* amorphous Ti55Ta30Cu15: r²SCAN (remark: a learned potential made the glass; some cells are partly ordered; this method failed its lab check) total thermal conductivity at 300 K 5.09 W/(m K), electronic thermal conductivity at 300 K 4.53 W/(m K), vibrational thermal conductivity at 300 K 0.56 W/(m K)
* amorphous Ta62Nb23B8Pd7: r²SCAN (remark: a learned potential made the glass; this method failed its lab check) total thermal conductivity at 300 K 5.52 W/(m K), electronic thermal conductivity at 300 K 5.01 W/(m K), vibrational thermal conductivity at 300 K 0.51 W/(m K)